Computed values

According to the Bethe-Salpeter equation (on r2SCAN's bands), orthorhombic SnSb2O5 (Pnma) has an E_b^BSE (lowest singlet exciton) of 0.343 eV, a ΔE_ST of 189.2 meV and an energy difference ΔE between the first non-dark singlet state and the lowest singlet state of 343 meV.

At the the Bethe-Salpeter equation (on r2SCAN's bands) level, monoclinic Sr5Ti2N6 (C2/c) shows an E_b^BSE (lowest singlet exciton) of 0.509 eV, a ΔE_ST of 64.1 meV, a f_osc (first bright exciton, optimal polarization) of 0.5 per nm³, a total oscillator strength f_tot of the first bright exciton of 0.16 per nm³ and a splitting between the lowest singlet and the lowest bright exciton of 321 meV.

At the the Bethe-Salpeter equation (on r2SCAN's bands) level, ThOI2 (P63/mmc) shows an E_b^BSE (lowest singlet exciton) of 0.206 eV, a ΔE_ST of 9.6 meV, a f_osc (first bright exciton, optimal polarization) of 0.2 per nm³, a total oscillator strength f_tot of the first bright exciton of 0.16 per nm³, an energy difference ΔE between the first non-dark singlet state and the lowest singlet state of 0.000 meV and a splitting between the lowest singlet and the lowest bright exciton of 0.000 meV.

At the the Bethe-Salpeter equation (on r2SCAN's bands) level, rock-salt strontium oxide (Fm-3m) (gap: HSE06) shows an E_b^BSE (lowest singlet exciton) of 0.521 eV, a splitting between the lowest singlet and the lowest bright exciton of 7 meV, an energy difference ΔE between the first non-dark singlet state and the lowest singlet state of 7 meV, a total oscillator strength f_tot of the first bright exciton of 4.57 per nm³, a f_osc (first bright exciton, optimal polarization) of 4.6 per nm³ and a ΔE_ST of 45.9 meV.